DFT results

With r²SCAN+rVV10, we obtain for Ti(0001)/YOF(0001), lattice match 2 a shortest interfacial contact distance of 2.12 angstrom and an interface dipole potential of 2.07 eV.

With r²SCAN+rVV10, we obtain for V2O5(001)/SiC(111)B (F-43m) a shortest interfacial contact distance of 1.39 angstrom.